The point defect Bi_Sb in BiSb3Se6 (space group P2_1/m) (2e site at (0.35, 0.25, 0.93), most favorable growth conditions for the defect) was studied in r²SCAN+rVV10 with HSE06 band edges, where its formation energy with Fermi level in mid gap equals -0.06 eV.